Simulation summary

| Formula | Space group | Functional | Remark | Magnetic moment per formula unit [μB] |
|---|---|---|---|---|
| Cs2TlNiO4 | Aem2 | r2SCAN+U | - | 0.00 |
| ZrMoGa3 | C2/c | GGA-PBEsol | - | 0.00 |
| CrO₆ReSr₂ | Fm3̄m, cubic | r²SCAN | doubtful | 1.0 |
| AuF₅Ni | C2/c, monoclinic | r2SCAN+U | - | 0.00 |